Calculated properties

When CuScSe2 (P2/m) is calculated with DFT-r2SCAN, the electron DOS effective mass is 0.47 mₑ, the effective density of states for electrons at T = 300 K is 8.2e+18 cm^-3, the CB1–CB2 separation is 0.43 eV, the hole effective mass is 0.54 mₑ, the hole density-of-states effective mass is 0.71 mₑ and the VB effective density of states at 300 K is 1.5e+19 cm^-3.
We ran DFT-r2SCAN on NaCo5S8 (C2/m) and found that its electron DOS effective mass is 3.2 mₑ, its effective density of states for electrons at T = 300 K is 1.4e+20 cm^-3, its CB1–CB2 separation is 0.07 eV, its hole effective mass is 1.2 mₑ, its hole density-of-states effective mass is 2.9 mₑ and its VB effective density of states at 300 K is 1.2e+20 cm^-3.
We ran DFT-r2SCAN on AcScGa2O6 (R-3) and found that its electron DOS effective mass is 0.40 mₑ, its effective density of states for electrons at T = 300 K is 6.5e+18 cm^-3, its CB1–CB2 separation is 1.98 eV, its hole effective mass is 2.6 mₑ, its hole density-of-states effective mass is 6.1 mₑ and its VB effective density of states at 300 K is 3.8e+20 cm^-3.
We ran r2SCAN+rVV10 on C18H17IO3 (P21) and found that its electron DOS effective mass is 9.1 mₑ, its effective density of states for electrons at T = 300 K is 6.9e+20 cm^-3, its CB1–CB2 separation is 0.00 eV, its hole effective mass is 4.3 mₑ, its hole density-of-states effective mass is 5.2 mₑ and its VB effective density of states at 300 K is 2.9e+20 cm^-3.
We ran DFT-r2SCAN on CsCmW2O8 (C2/c) and found that its electron DOS effective mass is 5.9 mₑ, its effective density of states for electrons at T = 300 K is 3.6e+20 cm^-3, its energy offset of the next same-spin conduction band is 0.07 eV, its hole effective mass is 16 mₑ, its hole density-of-states effective mass is 18 mₑ and its VB effective density of states at 300 K is 1.9e+21 cm^-3.
We ran r2SCAN+rVV10 on Pb(SCN)2 (lead sulfocyanate) (C2/c) and found that its electron DOS effective mass is 1.9 mₑ, its effective density of states for electrons at T = 300 K is 6.4e+19 cm^-3, its CB1–CB2 separation is 0.41 eV, its hole effective mass is 0.75 mₑ, its hole density-of-states effective mass is 1.8 mₑ and its VB effective density of states at 300 K is 6.1e+19 cm^-3.
When TlIn2Br3 (P21/m) is calculated with r2SCAN+rVV10, the electron DOS effective mass is 0.52 mₑ, the effective density of states for electrons at T = 300 K is 9.4e+18 cm^-3, the CB1–CB2 separation is 0.00 eV, the hole effective mass is 0.85 mₑ, the hole density-of-states effective mass is 1.7 mₑ and the VB effective density of states at 300 K is 5.7e+19 cm^-3.
When Na2CaHgF6 (R3) is calculated with DFT-r2SCAN, the electron DOS effective mass is 0.75 mₑ, the effective density of states for electrons at T = 300 K is 1.6e+19 cm^-3, the hole effective mass is 13 mₑ, the hole density-of-states effective mass is 16 mₑ, the VB effective density of states at 300 K is 1.6e+21 cm^-3 and the VB1–VB2 splitting is 0.00 eV.
When HgCoPuO6 (P-31c) is calculated with r2SCAN+U, the electron DOS effective mass is 5.2 mₑ, the effective density of states for electrons at T = 300 K is 3e+20 cm^-3, the energy offset of the next same-spin conduction band is 0.09 eV, the hole effective mass is 1.9 mₑ, the hole density-of-states effective mass is 3.3 mₑ and the VB effective density of states at 300 K is 1.5e+20 cm^-3.
We ran r2SCAN+rVV10 on Ba4H4ICl3 (P4mm) and found that its electron DOS effective mass is 0.75 mₑ, its effective density of states for electrons at T = 300 K is 1.6e+19 cm^-3, its CB1–CB2 separation is 0.51 eV, its hole effective mass is 2.1 mₑ, its hole density-of-states effective mass is 2.9 mₑ and its VB effective density of states at 300 K is 1.3e+20 cm^-3.
When Li2MoO3(TeO3) (P21/c) is calculated with DFT-r2SCAN, the electron DOS effective mass is 7.3 mₑ, the effective density of states for electrons at T = 300 K is 5e+20 cm^-3, the CB1–CB2 separation is 0.00 eV, the hole effective mass is 1.9 mₑ, the hole density-of-states effective mass is 2.1 mₑ and the VB effective density of states at 300 K is 7.6e+19 cm^-3.
When perovskite praseodymium orthochromite is calculated with r2SCAN+U, the electron DOS effective mass is 2.7 mₑ, the effective density of states for electrons at T = 300 K is 1.1e+20 cm^-3, the energy offset of the next same-spin conduction band is 0.00 eV, the hole effective mass is 4.3 mₑ, the hole density-of-states effective mass is 7.6 mₑ and the VB effective density of states at 300 K is 5.3e+20 cm^-3.
We ran r2SCAN+U on Tl4Mg3MnF12 (Im-3m) and found that its electron DOS effective mass is 0.30 mₑ, its effective density of states for electrons at T = 300 K is 4.1e+18 cm^-3, its energy offset of the next same-spin conduction band is 0.38 eV, its exchange splitting between the conduction band minima of the two spin channels is 0.19 eV, its hole density-of-states effective mass is 26 mₑ and its VB effective density of states at 300 K is 3.3e+21 cm^-3.
When CsB7O10(OH)2 (C2/c) is calculated with DFT-r2SCAN, the electron DOS effective mass is 0.56 mₑ, the effective density of states for electrons at T = 300 K is 1.1e+19 cm^-3, the CB1–CB2 separation is 0.61 eV, the hole effective mass is 13 mₑ, the hole density-of-states effective mass is 11 mₑ and the VB effective density of states at 300 K is 9.2e+20 cm^-3.
We ran DFT-r2SCAN on KAl3(SO4)2(OH)6 (R-3m) and found that its electron DOS effective mass is 0.50 mₑ, its effective density of states for electrons at T = 300 K is 9e+18 cm^-3, its CB1–CB2 separation is 2.12 eV, its hole effective mass is 2.6 mₑ, its hole density-of-states effective mass is 6.1 mₑ and its VB effective density of states at 300 K is 3.8e+20 cm^-3.
We ran DFT-r2SCAN on Ba(O2)F (Cm) and found that its electron DOS effective mass is 2.6 mₑ, its effective density of states for electrons at T = 300 K is 1.1e+20 cm^-3, its energy offset of the next same-spin conduction band is 4.96 eV, its exchange splitting between the conduction band minima of the two spin channels is 4.32 eV, its hole effective mass is 4.2 mₑ and its hole density-of-states effective mass is 6.7 mₑ.
We ran DFT-r2SCAN on K3SbO4 (P2/c) and found that its electron DOS effective mass is 0.43 mₑ, its effective density of states for electrons at T = 300 K is 7e+18 cm^-3, its CB1–CB2 separation is 2.19 eV, its hole effective mass is 7.3 mₑ, its hole density-of-states effective mass is 9.3 mₑ and its VB effective density of states at 300 K is 7.1e+20 cm^-3.
When BaFeSn2F8 (P-1) is calculated with r2SCAN+U, the electron DOS effective mass is 1.1 mₑ, the effective density of states for electrons at T = 300 K is 2.8e+19 cm^-3, the energy offset of the next same-spin conduction band is 0.56 eV, the exchange splitting between the conduction band minima of the two spin channels is 0.05 eV, the hole density-of-states effective mass is 15 mₑ and the VB effective density of states at 300 K is 1.5e+21 cm^-3.
When C13H20ClGaN2O2 (P-1) is calculated with r2SCAN+rVV10, the electron DOS effective mass is 6.7 mₑ, the effective density of states for electrons at T = 300 K is 4.4e+20 cm^-3, the CB1–CB2 separation is 0.02 eV, the hole effective mass is 22 mₑ, the hole density-of-states effective mass is 11 mₑ and the VB effective density of states at 300 K is 9.2e+20 cm^-3.
We ran r2SCAN+U on Li3Ni4FeO8 (P-1) and found that its electron DOS effective mass is 2.2 mₑ, its effective density of states for electrons at T = 300 K is 7.9e+19 cm^-3, its energy offset of the next same-spin conduction band is 1.59 eV, its exchange splitting between the conduction band minima of the two spin channels is 0.20 eV, its hole effective mass is 1.7 mₑ and its hole density-of-states effective mass is 1.1 mₑ.
When Ba4N2ICl (R-3m) is calculated with r2SCAN+rVV10, the electron DOS effective mass is 1.4 mₑ, the effective density of states for electrons at T = 300 K is 4.1e+19 cm^-3, the CB1–CB2 separation is 0.28 eV, the hole effective mass is 2.2 mₑ, the hole density-of-states effective mass is 5.0 mₑ and the VB effective density of states at 300 K is 2.8e+20 cm^-3.
When Ba(ClO4)2 (barium perchlorate) (Fddd) is calculated with DFT-r2SCAN, the electron DOS effective mass is 0.65 mₑ, the effective density of states for electrons at T = 300 K is 1.3e+19 cm^-3, the CB1–CB2 separation is 0.12 eV, the hole effective mass is 8.4 mₑ, the hole density-of-states effective mass is 12 mₑ and the VB effective density of states at 300 K is 9.9e+20 cm^-3.
When Na2YScTe4 (P2/m) is calculated with r2SCAN+rVV10, the electron DOS effective mass is 1.3 mₑ, the effective density of states for electrons at T = 300 K is 3.8e+19 cm^-3, the CB1–CB2 separation is 0.01 eV, the hole effective mass is 0.50 mₑ, the hole density-of-states effective mass is 0.90 mₑ and the VB effective density of states at 300 K is 2.2e+19 cm^-3.
We ran r2SCAN+U on MnP4O12 (P21) and found that its electron DOS effective mass is 6.7 mₑ, its effective density of states for electrons at T = 300 K is 4.4e+20 cm^-3, its energy offset of the next same-spin conduction band is 0.00 eV, its exchange splitting between the conduction band minima of the two spin channels is 0.94 eV, its hole effective mass is 29 mₑ and its hole density-of-states effective mass is 12 mₑ.